Simulation summary

We ran r2SCAN on ScTiGe (space group P4/nmm) and found that its mean Bader atomic volume of scandium is 12.2 Å3, its mean Bader atomic volume of titanium is 14.2 Å3 and its mean Bader atomic volume of germanium is 29.4 Å3.
When YMoN<sub>3</sub> (space group Pna2<sub>1</sub>, No. 33) is calculated with HSE06, the calculated energy band gap is 2.1 eV.
When wurtzite aluminum nitride is calculated with r2SCAN, the Fröhlich α (electrons) is 0.710, the electron polaron binding energy is 81 meV, the electron polaron mass is 0.36 m0, the hole Fröhlich parameter α<sub>h</sub> is 1.51, the binding energy of the hole polaron is 175 meV and the effective LO phonon energy ħω_LO is 113 meV.
We ran r²SCAN with HSE06 band edges on a Dy substitutional on Y in 2H-YCuO<sub>2</sub> (space group P6<sub>3</sub>/mmc, No. 194) (at the allowed chemical potentials that minimize its formation energy) (remark: further charges may be stable) and found that its ΔH<sub>f</sub> (E<sub>F</sub> = E<sub>VBM</sub> + E<sub>g</sub>/2) is 0.09 eV.
When Tl2GeS3 (space group P-1) is calculated with r²SCAN+SOC, the Seebeck coefficient at zero doping and T = 900 K is -99 uV/K.
We ran TASK on CdGa<sub>2</sub>GeO<sub>6</sub> (space group P-3m1, No. 164) and found that its electron band mass is 0.40 m0.
We ran r²SCAN+U on LuTiO<sub>3</sub> (space group Cc, No. 9) and found that its hole effective mass along b is 15 m0, its m<sub>h</sub>* along [101] is 27 m0 and its hole effective mass at 7° from [10−1] is 33 m0.
When RuAl3 (space group P63/mmc) (-2% biaxial strain in the (11-20) plane) is calculated with r2SCAN, the unit-cell parameter a is 4.156 Å, the c-axis length is 7.789 Å, the mass density is 5.107 g cm⁻³, the mean nearest-neighbour (NN) spacing is 2.479 Å, the d<sub>min</sub>(Ru–first shell) is 2.398 Å and the largest Ru–ligand distance in the first coordination shell is 2.788 Å.
When CaAu5Al2 (space group Immm) is calculated with r2SCAN, the bare Drude plasma energy is 5.90 eV, the minimum unscreened ħω_p over polarizations is 5.47 eV, the energy of the lowest plasmon mode is 11.31 eV, the LSPR quality factor −ε′/ε″ (λ = 633 nm) is 0.99, the fraction of incident sunlight absorbed by an opaque specimen is 24 % and the T<sub>lum</sub> (film thickness 10 nm) is 26 %.
We ran r²SCAN+rVV10 on C<sub>10</sub>H<sub>20</sub>CdN<sub>10</sub>O<sub>10</sub> (space group P-1, No. 2) and found that its average Cd Bader charge is 1.45 e, its average C Bader charge is 1.04 e, its average O Bader charge is -1.26 e, its average N Bader charge is -0.85 e and its average H Bader charge is 0.46 e.
We ran MS-B86bl on Hg<sub>2</sub>Ga<sub>2</sub>S<sub>3</sub>Se (space group Cm, No. 8) (same cell size and shape as In<sub>2</sub>Ga<sub>2</sub>S<sub>3</sub>Se) and found that its D(E) averaged from about 0.2 eV below to about 0.2 eV above E<sub>F</sub> is 0.416 states/eV per atom.
When KAg<sub>2</sub>Br<sub>3</sub> (space group Pmmn, No. 59) is calculated with r²SCAN+rVV10 shifted to the HSE06 gap, the refractive index n<sub>a</sub> at 589 nm is 2.00, the refractive index n<sub>b</sub> at 589 nm is 1.99 and the refractive index n<sub>c</sub> at 589 nm is 1.98.